Simulation summary

compound; space group; theory; result
Sn4AuCs3; P-4m2; r²SCAN; "volume of the conventional unit cell (8 atoms) 358.4 Å³; volume per atom 44.80 Å³"
In2Cu4TiZr; P4/mmm; OFR2; "volume of the conventional unit cell 123.0 Å³; number of formula units Z 1; volume per atom 15.38 Å³"
SrPF6Cl; P4/nmm; r²SCAN; "volume of the conventional unit cell 262.8 Å³; number of formula units Z 2"
Sn2WSe6; P-6m2; r²SCAN+rVV10; volume of the conventional unit cell (Z = 1) 225.0 Å³
MgZr3Ti2; P4/mmm; GGA-PBEsol; "volume of the conventional unit cell (6 atoms) 122.7 Å³; volume per atom 20.46 Å³"
SnGe2O6; P42/mnm; HSE; "volume of the conventional unit cell (Z = 2) 182.7 Å³; volume per atom 10.15 Å³"
GdLuTe2; R-3m; PET-OMat-S (machine-learned potential); volume of the conventional unit cell (hexagonal axes, Z = 3) 349.3 Å³
Rb2CsIrO6; Fm-3m; SevenNet-0 (machine-learned potential); "volume of the conventional unit cell 842.9 Å³; number of atoms in the cell 40"
HfTiGe; Ima2; r²SCAN; "volume of the conventional unit cell 213.0 Å³; number of formula units Z 4; volume per atom 17.75 Å³"
FeTiO3 (iron titanium trioxide); P1; r²SCAN+U+rVV10; "volume of the conventional unit cell 421.2 Å³; number of atoms in the cell 40"
Au4CuIn; P3m1; SevenNet-0 (machine-learned potential); "volume of the conventional unit cell 108.1 Å³; number of formula units Z 1; volume per atom 18.01 Å³"
In3Cu8Ag; R3m; PET-OMat-S (machine-learned potential); "volume of the conventional unit cell (hexagonal axes) 534.1 Å³; number of formula units Z 3"
MgCdSSe; P3m1; r²SCAN; volume of the conventional unit cell (4 atoms) 102.8 Å³
Mo6RhAl; Pm-3; r²SCAN+SOC; "volume of the conventional unit cell 121.5 Å³; number of formula units Z 1"
CuAu-ordered GaAlN2; P-4m2; SevenNet-l3i5 (machine-learned potential); volume of the conventional unit cell (4 atoms) 44.66 Å³
Fe2NaCsO4; Pma2; GGA-PBE; "volume of the conventional unit cell (16 atoms) 277.0 Å³; volume per atom 17.31 Å³"